r2SCAN run on Sc2Fe5ZnB2 (P4/mbm) finished: states at the Fermi level per eV per atom of its element (Sc 3d) = 0.25, states at the Fermi level per eV per atom of its element (Fe 3d) = 0.68, states at the Fermi level per eV per atom of its element (Zn 3d) = 0.011, states at the Fermi level per eV per atom of its element (B 2p) = 0.17
r²SCAN+rVV10 run on amorphous Si63Al32Ca5 oxide (remark: a learned potential made the glass; this method failed its lab check; its conductivities tend to be low) finished: Allen-Feldman thermal conductivity (600 K) = 1.09 W/(m K)
r2SCAN run on Y6Pt2Al (Immm, No. 71) finished: interband ε2 (3 eV) = 9.5, interband ε2 (5 eV) = 7.4
HSE06 run on Mn2Ga2Se5, nanosheet, bilayer, one layer rotated by 180°, Se over deeper-lying Se finished: ionization potential = 4.51 eV
r2SCAN run on La3Rh2PdSn3 (P-62m, No. 189), Sn-119 Mossbauer data finished: isomer shift against CaSnO3 or SnO2 (Sn) = 1.86 mm/s, quadrupole splitting (Sn) = -0.92 mm/s, field gradient Vzz (Sn) = 11.1 ×10²¹ V/m², field gradient's asymmetry (Sn) = 0.22
HSE06 run on Zr2CoSi2 (C2/m, No. 12), -3% strain applied along the [100] axis finished: volume = 15.5 Å³/atom
r²SCAN+rVV10 run on Na2NbI6 (P321, No. 150) (remark: with most of the surface rearranged) finished: mean surface energy of the equilibrium shape = 0.20 J/m², flatness of the equilibrium shape = 1.31, elongation of the equilibrium shape = 1, sphericity of the equilibrium shape = 0.95, formation energy of a 5 nm particle = -0.856 eV per atom
r²SCAN+SOC run on Y3PtIn5(10-10) surface (P-62m, No. 189), 19.2 Å thick film (remark: doubtful: it includes the strain energy of another functional's geometry) finished: surface energy = 1.04 J/m2
LDA run on BaInO3 (Pm-3m) finished: Poisson's ratio (Hill average) = 0.302, longitudinal speed of sound in a polycrystal = 5.417 km/s, transverse speed of sound in a polycrystal = 2.886 km/s, elastic Debye temperature = 394.9 K
r2SCAN run on ZrGaSb (Fdd2) finished: colour CIELAB (L*) = 78, colour CIELAB (a*) = 1, colour CIELAB (b*) = 1, colour CIELAB (C*) = 2
r2SCAN run on indium monoxide (I4/mmm, No. 139) finished: nearest neighbours (In–O) = 2.19 Å
r2SCAN run on BaPdF5(10-2) surface (C2/c, No. 15), 2 F termination above BaPdF, from the bulk band edges finished: surface electron affinity = 4.96 eV